DFT results

compound  symmetry  functional  remark  result
PdMoHf2  Fm-3m, #225  OFR2  -  volume of the unit cell 279.3 Å³; number of formula units Z 4
ordered AlP0.2As0.6Sb0.2  Imm2, #44  GFN1-xTB (tight binding)  -  volume of the unit cell 444.4 Å³; number of atoms in the cell 20
CuGeSbTe  R3m, #160  HSE12s  -  volume of the unit cell (hexagonal axes, Z = 3) 329.0 Å³
PbSrSSe  R3m, #160  DFT (PBEsol)  -  volume of the unit cell (hexagonal axes, Z = 3) 332.8 Å³
simple cubic Bi  Pm-3m  r2SCAN meta-GGA  -  volume of the unit cell (1 atom) 34.33 Å³
GaAlPSb  Pmm2  PET-OMat-S (machine-learned potential)  -  volume of the unit cell 100.8 Å³; number of formula units Z 1; volume per atom 25.21 Å³
CdGdCsSe3  Cmcm, #63  LAK  -  volume of the unit cell (24 atoms) 805.7 Å³; volume per atom 33.57 Å³
AlScCs2C4O12  P-1, #2  r2SCAN meta-GGA  -  volume of the unit cell 280.6 Å³; number of formula units Z 1; volume per atom 14.03 Å³
Ni2CoMgC  P4/mmm, #123  r2SCAN meta-GGA  -  volume of the unit cell 53.37 Å³; number of formula units Z 1
fcc Ir  Fm-3m  TPSS  -  volume of the unit cell 57.37 Å³; number of atoms in the cell 4
KSrSc6Au8Ge8  P3m1  r2SCAN meta-GGA  -  volume of the unit cell (Z = 1) 493.0 Å³; volume per atom 20.54 Å³
ScGe2TaO8  I-4  MACE-MPA-0 (machine-learned potential)  -  volume of the unit cell (Z = 2) 248.2 Å³; volume per atom 10.34 Å³
In2RhY  Cmcm, #63  DFT (PBEsol)  -  volume of the unit cell 336.6 Å³; number of atoms in the cell 16
IrKSeS  P3m1, #156  r2SCAN meta-GGA  -  volume of the unit cell (Z = 1) 87.08 Å³
RhZnLa2O6  P2_1/c, #14  r2SCAN meta-GGA  -  volume of the unit cell 249.1 Å³; number of formula units Z 2
Ir2Se2BrCl  P3m1, #156  r2SCAN+rVV10  -  volume of the unit cell 128.6 Å³; number of formula units Z 1
CsCu2Cl2I  P21/m  SevenNet-l3i5 (machine-learned potential)  doubtful: it relaxed to a cell whose proportions differ from the given one's by over 8%  volume of the unit cell (12 atoms) 374.2 Å³
AlGa3In2Sb6  Cm, #8  DFT (PBE)  -  volume of the unit cell 772.6 Å³; number of atoms in the cell 24
VNb2O7  C2, #5  r2SCAN+U+rVV10  -  volume of the unit cell (Z = 6) 789.6 Å³
Y2AsO  Pmmn, #59  r2SCAN+rVV10  -  volume of the unit cell (8 atoms) 166.2 Å³
GaPtMo4N2  P2/m, #10  r2SCAN meta-GGA  -  volume of the unit cell (Z = 2) 203.8 Å³; volume per atom 12.74 Å³
BiSr2SbO6  R-3, #148  DFT-LDA  -  volume of the unit cell (hexagonal axes) 426.8 Å³; number of atoms in the cell 30
Mn2LiN3  Cmc2_1, #36  r2SCAN meta-GGA  -  volume of the unit cell 260.4 Å³; number of atoms in the cell 24
hexagonal Sb2Te  P-3m1  r2SCAN+D4  -  volume of the unit cell 288.3 Å³; number of formula units Z 3; volume per atom 32.03 Å³